Computed values

[r2SCAN] CoAuSn₄ (space group #123): DOS(EF) = 0.39 per eV per atom
[r2SCAN] Ir₆Zn₅Si (space group #71): DOS(EF) = 0.30 per eV per atom
[r2SCAN] Sc₃CoPd₂ (space group #123): DOS(EF) = 0.43 per eV per atom
[r2SCAN] CaPd₂Al₃ (space group #191): DOS(EF) = 0.51 per eV per atom
[r2SCAN+rVV10] Rb₂PuZrTe₄ (space group #10): DOS(EF) = 0.48 per eV per atom
[r2SCAN] ScMgPtZn (space group F-43m): DOS(EF) = 0.48 per eV per atom
[r2SCAN] LaYAg₂ (space group #123): DOS(EF) = 0.65 per eV per atom
[r2SCAN] Sr₃Au₈ (space group #71): DOS(EF) = 0.29 per eV per atom
[r2SCAN] Sc6Pt5Ag (space group Immm): DOS(EF) = 0.64 per eV per atom
[r2SCAN] Sc₅TiP₆ (space group #12): DOS(EF) = 0.20 per eV per atom
[r2SCAN] PaSiB (space group P-6m2): DOS(EF) = 0.43 per eV per atom
[r2SCAN] LaPdIn₄ (space group #63): DOS(EF) = 0.32 per eV per atom
[r2SCAN+rVV10] NaSbPo₂ (space group #15): DOS(EF) = 0.015 per eV per atom
[r2SCAN+rVV10] NH₄Te₂·NH₃ (space group #1): DOS(EF) = 0.11 per eV per atom
[r2SCAN] Y₂CrC₂ (space group #12): DOS(EF) = 0.43 per eV per atom
[r2SCAN] Y₈NiZn₂ (space group #12): DOS(EF) = 0.49 per eV per atom
[r2SCAN] Hf2VCo3 (space group R-3m): DOS(EF) = 0.85 per eV per atom
[r2SCAN] ZrCoB₄ (space group #55): DOS(EF) = 0.31 per eV per atom
[r2SCAN] CaFe₆Ge₆ (space group #191): DOS(EF) = 0.26 per eV per atom
[r2SCAN] CuAg₂ZnGa (space group #44): DOS(EF) = 0.26 per eV per atom
[r2SCAN] In₈Se (space group #139): DOS(EF) = 0.45 per eV per atom
[r2SCAN+rVV10] La₄SbAsSe₂ (space group #10): DOS(EF) = 0.40 per eV per atom
[r2SCAN] Mg₂Co₂Sn (space group #127): DOS(EF) = 0.71 per eV per atom
[r2SCAN] Ni₂CoSe₄ (space group #12): DOS(EF) = 0.37 per eV per atom
[r2SCAN] ScTi₂Al₂ (space group #127): DOS(EF) = 1.20 per eV per atom
[r2SCAN] Dy₂Ni₃B₆ (space group #65): DOS(EF) = 0.32 per eV per atom
[r2SCAN] Ru₂MnGa (space group #123): DOS(EF) = 0.62 per eV per atom
[r2SCAN] Fe2Zn (space group Cmcm): DOS(EF) = 0.42 per eV per atom
[r2SCAN] RhCuZn3 (space group Cmcm): DOS(EF) = 0.25 per eV per atom
[r2SCAN] SrCu₄Sb₂ (space group #136): DOS(EF) = 0.27 per eV per atom
[r2SCAN] Fe₂Rh₉Pd (space group #123): DOS(EF) = 1.15 per eV per atom